Calculations on CaCoNi [Imma] with r2SCAN with spin–orbit coupling yield a spin magnetization of 0.44 T.
Calculations on Mn₃Nb(PO₄)₄ [P1] with r2SCAN+U shifted to the HSE06 gap yield a theoretical offset of the absorption onset above the band gap of 0.02 eV, an optical absorption edge at 10 μm⁻¹ (direct transitions only) of 2.25 eV, an α_direct at λ = 589 nm of 0.00 per μm and an ideal solar cell efficiency for a 0.5 μm thick absorber with direct absorption only of 16.7 %.
Calculations on BiScS2 [P1] with r2SCAN+rVV10 (remark: without LO-TO splitting) yield an ω_max(Γ) of 338 cm⁻¹.
Calculations on W₃Te₄ [R-3] with r2SCAN+rVV10 yield an interband imaginary permittivity ε″ at 3 eV of 11 and an interband imaginary permittivity ε″ at 5 eV of 14.
Calculations on LaIrZnGe₂ [I-4m2] with r2SCAN meta-GGA yield an average interband contribution to Im(ε) in the 800–2500 nm range of 32.
Calculations on Rb₂PuCl₆ [P6₃mc] with r2SCAN+rVV10 yield a density of 3.91 g/cm^3.
Calculations on Ba₃V₂O₃S₄ [P6₃] with r2SCAN and PBEsol+U yield a frequency of the strongest IR mode of 827 cm⁻¹, an infrared intensity IIR of the strongest IR-active phonon of 2140 km/mol, a sum of IR intensities of 6018 km/mol and a maximum polar-mode LO frequency ωLO of 853 cm⁻¹.
Calculations on Ag₃O [P2₁/m] with r2SCAN meta-GGA yield a formation energy per atom of -0.08 eV/atom.
With r2SCAN meta-GGA, we obtain for YTa4Mn5 [P4/mmm] (remark: doubtful: it includes the strain energy of another functional's geometry) a formation energy per atom of 0.07 eV/atom.
Calculations on calcium ferrite-type strontium scandate (at 600 kelvin) with r2SCAN meta-GGA yield a cubic anharmonicity of the forces at classical thermal amplitudes as a percentage of the harmonic term of 19, a percent of heat-carrying phonon scattering due to four-phonon processes of 8 and a percentage contribution of tunneling to thermal conductivity of 20.
Calculations on C₄N₅S₃ [P-1] with r2SCAN+rVV10 yield a hole eff. mass (4° from [110]) of 2.2 m_0, a hole eff. mass (27° from [1−11]) of 11 m_0 and a hole eff. mass (9° from [10−1]) of 18 m_0.
Calculations on SmPdGa [Pnma] with r2SCAN meta-GGA yield a mean Bader effective charge QB of Sm of 1.50 e, a mean Bader effective charge QB of Pd of -1.25 e and a mean Bader effective charge QB of Ga of -0.25 e.
Calculations on hole-type charge carriers in Sc₂SeS₂ [Immm] with r2SCAN with spin–orbit coupling yield a maximum S²σ/τ at 300 K of 11 ×10¹⁰ W/(m K² s), a maximum S²σ/τ at 600 K of 33 ×10¹⁰ W/(m K² s) and a maximum S²σ/τ at 900 K of 53 ×10¹⁰ W/(m K² s).
Calculations on RhIrB [P2₁/m] with r2SCAN meta-GGA yield a N(EF) with SOC of 0.58 per eV per atom and a cohesive energy including spin-orbit coupling of 6.21 eV/atom.
With r2SCAN+rVV10, we obtain for K₂Cu₃Se₂Br [R-3m] a net magnetization of 0.00 μ_B/atom.
With r2SCAN meta-GGA, we obtain for Ca2Ag5Zn [Cmcm] a L* of 92, an a* of -1, a colour coordinate b* of 2 and a colour coordinate C* (CIELAB) of 2.
Calculations on Mg4CdTe5 [P3m1] with r2SCAN+rVV10 shifted to the HSE06 gap yield a theoretical offset of the absorption onset above the band gap of 0.01 eV, an optical absorption edge at 10 μm⁻¹ (direct transitions only) of 3.84 eV, an α_direct at λ = 589 nm of 0.00 per μm and an ideal solar cell efficiency for a 0.5 μm thick absorber with direct absorption only of 11.5 %.
With r2SCAN+rVV10 with HSE06 band edges, we obtain for orthorhombic Ba₂In₂O₅(100) grown on rhombohedral CuCrO₂(1-102) an Ev(Ba₂In₂O₅) - Ev(CuCrO₂) of 1.32 eV and an Ec(Ba₂In₂O₅) - Ec(CuCrO₂) of 0.24 eV.
With r2SCAN meta-GGA, we obtain for ordered MgS₀.₅Se₀.₂₅Te₀.₂₅ [I-42m] a formation energy per atom of -1.43 eV/atom.
With r2SCAN meta-GGA, we obtain for Ba3Ga8 [Immm] a net magnetization of 0.00 μ_B/atom.
Calculations on AgCuO₂ [P2/m] with r2SCAN+U yield a Vzz at the Ag nucleus of 9.24 ×10²¹ V/m², an electric field gradient asymmetry η at the silver nucleus of 0.50, a Vzz at the Cu nucleus of -3.13 ×10²¹ V/m², an electric field gradient asymmetry η at the copper nucleus of 0.72, a size of the Cu NMR quadrupolar coupling CQ of 16.6 MHz and a highest Cu NQR frequency of 9.01 MHz.
With DD-r2SCANH+SOC, we obtain for CsSrH₂F [P4/mmm] (pressurized to 1 GPa) a theoretical direct band gap of 5.357 eV.
Calculations on ordered RhSI₀.₅Br₀.₅ [Cm] with r2SCAN with spin–orbit coupling yield a spin splitting of the valence band of 200 meV, a valence-band spin-splitting constant of 1.4 eV Å, a CB spin splitting of 6 meV and a k-linear conduction-band spin-splitting coefficient of 0.17 eV Å.
With r2SCAN meta-GGA, we obtain for CuMg₃₀AlO₃₂ [P4/mmm] (at 300 kelvin) a cubic anharmonicity of the forces at classical thermal amplitudes as a percentage of the harmonic term of 12 and a percent of heat-carrying phonon scattering due to four-phonon processes of 5.
With r2SCAN meta-GGA, we obtain for Ta₅Pb₂C₃ [R-3m] a theoretical electronic band gap of 0.00 eV.
With r2SCAN meta-GGA, we obtain for YTlSSe [P-6m2] (-1.2% uniaxial strain along [0001]) a softest optical mode frequency at q = 0 (negative if unstable) of 34.55 cm⁻¹, a mean high-frequency relative permittivity of 6.921, a static refractive index n(0) averaged over directions of 2.631 and a double refraction (ne − no) of 0.116.
With r2SCAN meta-GGA, we obtain for the (110) surface of Bi3NbO7 [C2221] (ending in half a plane of O over Bi, Bi, half a plane of O and O) a specific surface energy of 0.49 J m⁻².
Calculations on YScHg [P2₁/m] with r2SCAN meta-GGA yield a formation energy per atom of -0.44 eV/atom.
Calculations on interstitial Li in VO(PO4) [P4/n] with r2SCAN+rVV10 with HSE06 band edges yield a number of unpaired electrons (q = +1) of 0.00 and a number of unpaired electrons (q = 0) of 1.
Calculations on Rb₂Li₂OBr₂ [I4/mmm] with MACE-MPA-0 (machine-learned potential) yield a softest optical mode frequency at q = 0 (negative if unstable) of -205.2 cm⁻¹.
Calculations on Cl interstitial at the TiSi(111)/Si(001) interface (1.12 x 10^14 cm^-2) with r2SCAN meta-GGA (remark: another sort of site lies lower; a lone dopant may differ; an idealized interface; this method failed its lab check) yield an n-type Schottky barrier height of 0.37 eV and a φB,p of 0.41 eV.
With optPBE-vdW, we obtain for Ba₂Zn₃Si [P-6m2] a density of electronic states g(E) within roughly 0.2 eV on either side of the Fermi level of 0.579 states/eV per atom.